First-principles data

La-Zn-Al compound La₂ZnAl (Pmm2, No. 25) by r2SCAN -> ωp 2.71 eV, square root of the mean-square Fermi velocity 3.05 ×10⁵ m/s, ρ0 × λ 22.4 ×10⁻¹⁶ Ω m², lowest Drude plasma frequency 2.07 eV, maximum plasma energy ħω_p 3.56 eV, ρ × λ (best axis) 14.6 ×10⁻¹⁶ Ω m²
Mn-Pt compound Mn₃Pt₅ (Cmmm, No. 65) by r2SCAN -> ωp 4.46 eV, square root of the mean-square Fermi velocity 5.12 ×10⁵ m/s, ρ0 × λ 14.2 ×10⁻¹⁶ Ω m², lowest Drude plasma frequency 4.12 eV, maximum plasma energy ħω_p 4.76 eV, ρ × λ (best axis) 12.4 ×10⁻¹⁶ Ω m²
B1 ThC by r2SCAN -> ωp 3.40 eV, square root of the mean-square Fermi velocity 4.71 ×10⁵ m/s, ρ0 × λ 20.5 ×10⁻¹⁶ Ω m²
Ca-La-Ga compound CaLa₅Ga₆ (Cmmm, No. 65) by r2SCAN -> ωp 3.36 eV, square root of the mean-square Fermi velocity 4.74 ×10⁵ m/s, ρ0 × λ 23.9 ×10⁻¹⁶ Ω m², lowest Drude plasma frequency 3.15 eV, maximum plasma energy ħω_p 3.48 eV, ρ × λ (best axis) 21.0 ×10⁻¹⁶ Ω m²
Y5HgSe4 (I4/m) by r2SCAN+rVV10 -> ωp 2.63 eV, square root of the mean-square Fermi velocity 4.51 ×10⁵ m/s, ρ0 × λ 34.0 ×10⁻¹⁶ Ω m², lowest Drude plasma frequency 2.51 eV, maximum plasma energy ħω_p 2.86 eV, ρ × λ (best axis) 27.9 ×10⁻¹⁶ Ω m²
ordered SrNi₂Sn₁.₅Ge₀.₅ (P-4m2, No. 115) by r2SCAN -> ωp 4.40 eV, square root of the mean-square Fermi velocity 5.16 ×10⁵ m/s, ρ0 × λ 13.5 ×10⁻¹⁶ Ω m², lowest Drude plasma frequency 2.96 eV, maximum plasma energy ħω_p 4.97 eV, ρ × λ (best axis) 10.4 ×10⁻¹⁶ Ω m²
Ag2 S3 Sb1 (Immm, No. 71) by r2SCAN -> ωp 3.61 eV, square root of the mean-square Fermi velocity 5.02 ×10⁵ m/s, ρ0 × λ 20.2 ×10⁻¹⁶ Ω m², lowest Drude plasma frequency 2.41 eV, maximum plasma energy ħω_p 4.95 eV, ρ × λ (best axis) 11.6 ×10⁻¹⁶ Ω m²
La-Zr-Pd compound La₂ZrPd₉ (P4/mmm, No. 123) by r2SCAN -> ωp 3.85 eV, square root of the mean-square Fermi velocity 6.69 ×10⁵ m/s, ρ0 × λ 24.5 ×10⁻¹⁶ Ω m², lowest Drude plasma frequency 3.77 eV, maximum plasma energy ħω_p 4.00 eV, ρ × λ (best axis) 23.5 ×10⁻¹⁶ Ω m²